Q: What does r2SCAN give for rhombohedral NbZrC2 in R-3m, #166?
A: The bulk modulus is 271 GPa.

Task: estimate the r2SCAN result for Y5Cu4Ga in P4/mmm (at 2 GPa).
Answer: density of states within about 0.2 eV of the Fermi level 0.559 states/eV per atom

Task: estimate the r2SCAN+rVV10 result for trigonal CrMg5As4 in P-3m1, #164.
Answer: volume 20.2 Å³/atom

Task: estimate the PBEsol result for triclinic GaCu2BTe3Se in P1, #1 (remark: doubtful).
Answer: static permittivity 14.3

Task: estimate the PBEsol result for rhombohedral RhRbS2 in R-3m, #166.
Answer: lowest optical phonon at the zone centre (negative if imaginary) 83.98 cm⁻¹

Task: estimate the r2SCAN result for tetragonal Co2VTi3 in P4/mmm, #123.
Answer: calculated band gap 0.00 eV

Task: estimate the r2SCAN result for Ta4ZnGe in P4/mcc.
Answer: electrons per atom (filled shells, Ta 5d) 4.1, band centre from the Fermi level (filled shells, Ta 5d) -2.20 eV, electrons per atom (filled shells, Zn 3d) 9.9, band centre from the Fermi level (filled shells, Zn 3d) -7.54 eV, electrons per atom (filled shells, Ge 4s) 1.2 and band centre from the Fermi level (filled shells, Ge 4s) -10.10 eV

Q: What does r2SCAN+SOC give for Li2TaO3 in C2/m (remark: The undoped crystal's own electrons and holes change the coefficient by 10 μV/K or more up to 10¹⁸ per cm³ at 600 K and up to 10¹⁹ at 900 K, and the second set's often at heavier doping and lower temperature too. Those values hang on the gap, and on giving electrons and holes the same relaxation time. r2SCAN usually makes a gap too narrow. HSE06 gives these bands a gap of 1.46 eV)?
A: The undoped conductivity over relaxation time (best conducting, 600 K) is 0.017 ×10¹⁸ per Ω m s, the undoped conductivity over relaxation time (best conducting, 900 K) is 0.26 ×10¹⁸ per Ω m s, the undoped conductivity over relaxation time (second, 600 K) is 0.012 ×10¹⁸ per Ω m s, the undoped conductivity over relaxation time (second, 900 K) is 0.18 ×10¹⁸ per Ω m s, the undoped conductivity over relaxation time (third, 600 K) is 0.0099 ×10¹⁸ per Ω m s and the undoped conductivity over relaxation time (third, 900 K) is 0.15 ×10¹⁸ per Ω m s.

Q: What does r2SCAN+rVV10 shifted to the HSE06 gap give for orthorhombic PH2F3 in Cmc21, #36?
A: The onset of direct absorption at 1 per μm is 8.63 eV, the calculated onset above band gap is 0.07 eV, the onset of direct absorption at 10 per μm is 9.27 eV, the direct absorption at 589 nm is 0.00 per μm and the efficiency of an ideal solar cell 0.5 μm thick by direct absorption is 0.0 %.

Task: estimate the HSE06 result for rhombohedral Sc2CuKS4 in R3m, #160.
Answer: calculated band gap 2.00 eV

Task: estimate the r2SCAN result for tetragonal OsV7 in I4/mmm, #139 (remark: the magnetic order is undecided).
Answer: largest atomic moment 0.47 μB, magnetisation 0.00 T, size of the spin polarisation at Fermi level 0.00 % and lead of parallel spins over the best other order -3 meV per magnetic atom

Task: estimate the r2SCAN result for tetragonal EuSi2 in I41/amd, #141.
Answer: field gradient Vzz (Eu) -2.72 ×10²¹ V/m², field gradient's asymmetry (Eu) 0.01, quadrupole coupling size (Eu) 59.5 MHz, highest NQR line (Eu) 17.8 MHz, field gradient Vzz (Si) 3.16 ×10²¹ V/m² and field gradient's asymmetry (Si) 0.94

Q: What does r2SCAN+U give for rhombohedral VCrIn2O6 in R3, #146?
A: The Curie temperature is 17 K, the mean field temperature is 39 K, the Curie Weiss temperature is 33 K, the magnon bandwidth is 20 meV, the spin wave stiffness is 8.1 meV Å² and the exchange stiffness is 0.14 pJ/m.

Task: estimate the HSE06 result for rhombohedral TlCsO2 in R-3m, #166.
Answer: electronic permittivity 4.76, refractive index 2.18, birefringence 0.255, reflectance below the gap 0.138 and electronic polarisability 9.73 Å³ per formula unit

Task: estimate the r2SCAN result for CsCaP3O9 in Pnma.
Answer: distance to the next valence band 0.00 eV

Task: estimate the r2SCAN and r2SCAN+rVV10 result for monoclinic GaAgTeSe in Cc, #9 (remark: signs depend on the cell's orientation).
Answer: Pockels coefficient (r42) -5.82 pm/V, Pockels coefficient (r51) 5.68 pm/V, Pockels coefficient (r23) -5.47 pm/V, Pockels coefficient (r13) 5.22 pm/V, Pockels coefficient (r53) 1.94 pm/V and Pockels coefficient (r31) 1.39 pm/V